{"formula": "Zr3Fe3NiGe2", "sg": "P-62m", "xc": "r2SCAN + spin-orbit coupling", "orbital moments (spins along c, Ni) [μB]": 0.048, "orbital moments (spins along a, Ni) [μB]": 0.047}
{"formula": "Hf2TiNi2", "sg": "P4/mbm", "xc": "r2SCAN", "interband ε2 (0.5 eV)": 85, "interband ε2 (0.75 eV)": 69, "interband ε2 (1 eV)": 59, "interband ε2 (1.25 eV)": 45, "interband ε2 (1.5 eV)": 27, "interband ε2 (2 eV)": 17}
{"formula": "Y5Au2Sb", "sg": "I4/mcm", "xc": "r2SCAN", "mean Bader charge (Y) [e]": 1.48, "mean Bader charge (Au) [e]": -2.46, "mean Bader charge (Sb) [e]": -2.20}
{"formula": "chalcopyrite ZnSiAs2", "sg": "I-42d", "xc": "r2SCAN+rVV10", "volume [Å³ per atom]": 21}
{"formula": "YFeAl4", "sg": "Pmma", "xc": "r2SCAN", "states at the Fermi level per eV per atom of its element (Y 4d)": 0.32, "states at the Fermi level per eV per atom of its element (Fe 3d)": 1.02, "states at the Fermi level per eV per atom of its element (Al 3p)": 0.18}
{"formula": "PrMo2Si2C", "sg": "P4/mmm", "xc": "PBEsol", "density of states within about 0.2 eV of the Fermi level [states/eV per atom]": 0.504}
{"formula": "BaLaCu2As2", "sg": "P-3m1", "xc": "r2SCAN", "unscreened plasma energy of free electrons [eV]": 2.34, "least unscreened plasma energy over polarisations [eV]": 0.71, "lowest plasmon [eV]": 12.38, "sunlight absorbed by an opaque piece [%]": 61, "daylight through a 10 nm film [%]": 30, "width of hyperbolic range [eV]": 0.00}
{"formula": "RbLa2CuSe4", "sg": "Cmcm", "xc": "HSE06", "computed band gap [eV]": 1.8}